- Nb<sub>3</sub>Mn<sub>8</sub>Ga (R3m): r2SCAN 4p-projected electron count per Ga site in the occupied bands 2.7, gallium 4p band centre (filled states only, Fermi level at zero) -3.39 eV
- Ca<sub>3</sub>Ge<sub>2</sub>As<sub>4</sub> (P2<sub>1</sub>/c), conduction-band electrons: HSE06 thermopower S with 1e+18 carriers/cm³ at 300 K -535 μV/K, thermopower S with 1e+19 carriers/cm³ at 300 K -338 μV/K, thermopower S with 1e+20 carriers/cm³ at 300 K -158 μV/K, thermopower S with 1e+21 carriers/cm³ at 300 K -31 μV/K